Calculated properties

1. NbPt8 in No. 139: OFR2 ΔHf -0.40 eV/atom
2. K2NaO4Sb in No. 82: r2SCAN ΔHf -1.74 eV/atom